Simulation summary

compound & symmetry & method & result \\
\hline
Ag$_2$MgSiS$_4$ & I$\bar{4}$2m & r2SCAN & C$_{11}$ 80.0 GPa; C$_{12}$ 56.8 GPa; C$_{13}$ 54.7 GPa; C$_{33}$ 82.8 GPa; C$_{44}$ 21.5 GPa; C$_{66}$ 24.9 GPa \\
Bi2ZnPtO6 & P21/c & r2SCAN & C$_{44}$ 69.9 GPa; C$_{55}$ 61.4 GPa; C$_{66}$ 35.2 GPa; C$_{15}$ -12.1 GPa; C$_{25}$ -0.7 GPa; C$_{35}$ 2.5 GPa \\